First-principles data

Q: What does r2SCAN with HSE06's shift give for a-Ga–Si–Te (8 at.% Ga, 23 at.% Si and 69 at.% Te) (remark: a learned potential made the glass)?
A: The refractive index n at λ = 1550 nm is 3.159.

Task: estimate the r2SCAN with HSE06's shift result for a-Ge–Si–Sb–S (50 at.% Ge, 11 at.% Si, 9 at.% Sb and 30 at.% S) (remark: a learned potential made the glass).
Answer: refractive index n at λ = 1550 nm 3.917

Task: estimate the r2SCAN with HSE06's shift result for a-Ge–Sb–S (21 at.% Ge, 29 at.% Sb and 50 at.% S) (remark: a learned potential made the glass).
Answer: refractive index n at λ = 1550 nm 3.104

Task: estimate the r2SCAN with HSE06's shift result for a-Ge–Sb–Te (28 at.% Ge, 40 at.% Sb and 32 at.% Te) (remark: a learned potential made the glass).
Answer: refractive index n at λ = 1550 nm 5.635

Q: What does r2SCAN with HSE06's shift give for a-In–Si–Te (12 at.% In, 37 at.% Si and 51 at.% Te) (remark: a learned potential made the glass)?
A: The refractive index n at λ = 1550 nm is 3.349.

Task: estimate the r2SCAN with HSE06's shift result for a-Ge–Sb–Te–Se (11 at.% Ge, 43 at.% Sb, 21 at.% Te and 25 at.% Se) (remark: a learned potential made the glass).
Answer: refractive index n at λ = 1550 nm 4.537

Task: estimate the r2SCAN with HSE06's shift result for a-Sb–Te–Se (34 at.% Sb, 34 at.% Te and 32 at.% Se) (remark: a learned potential made the glass).
Answer: refractive index n at λ = 1550 nm 4.371

Task: estimate the r2SCAN with HSE06's shift result for a-Ge–Sb–Te–Se (24 at.% Ge, 15 at.% Sb, 19 at.% Te and 42 at.% Se) (remark: a learned potential made the glass).
Answer: refractive index n at λ = 1550 nm 3.327